Calculated properties

When Cu6Tl2SeS3 [#8] is calculated with r2SCAN meta-GGA, the unit cell volume is 443.4 Å³, the number of formula units Z is 2 and the volume per atom is 18.47 Å³. When delafossite CrAgO2 is calculated with r²SCAN+U, the unit cell volume (hexagonal axes) is 144.2 Å³ and the number of atoms in the cell is 12. We ran B3LYP on Ti3Na2O7 [#11] and found that its unit cell volume (24 atoms) is 295.9 Å³. We ran WC on NiMn2Fe3 [#123] and found that its cell volume V (Z = 1) is 65.44 Å³. We ran r2SCAN meta-GGA on Lu5Se4S [#139] and found that its conventional cell volume is 432.3 Å³, its number of atoms in the cell is 20 and its volume per atom is 21.62 Å³. When Cu2AlBS4 [C2] is calculated with vdW-DF-cx, the unit cell volume is 257.0 Å³ and the number of formula units Z is 2. When V2NaKO6 [#148] is calculated with r2SCAN meta-GGA, the unit cell volume (hexagonal axes, 60 atoms) is 746.4 Å³ and the volume per atom is 12.44 Å³. We ran r²SCAN+rVV10 on NbInS2 [#187] and found that its unit cell volume is 81.68 Å³ and its number of atoms in the cell is 4. When InCuAgPt [#47] is calculated with DFT (PBE), the cell volume V is 66.42 Å³, the number of atoms in the cell is 4 and the volume per atom is 16.60 Å³. We ran r2SCAN meta-GGA on CdSr2S2F2 [#137] and found that its volume of the conventional unit cell is 288.1 Å³ and its number of atoms in the cell is 14. When Ba5C2F2 [#139] is calculated with r2SCAN meta-GGA, the unit-cell volume (Z = 2) is 676.3 Å³. We ran r2SCAN meta-GGA on Ru2LaAs2 [#139] and found that its unit cell volume is 190.8 Å³ and its number of formula units Z is 2. We ran MACE-MPA-0 (machine-learned potential) on Si2Sn [#129] and found that its unit cell volume is 147.7 Å³ and its number of atoms in the cell is 6. When ZnCu2As2S3 [#38] is calculated with r2SCAN meta-GGA, the volume of the conventional unit cell (Z = 2) is 310.7 Å³. When Sn3TiS7Se [#6] is calculated with HSE06+D3, the cell volume (Z = 1) is 275.0 Å³. We ran DFT (PBE) on rock-salt NdSe and found that its unit cell volume is 220.0 Å³ and its number of formula units Z is 4.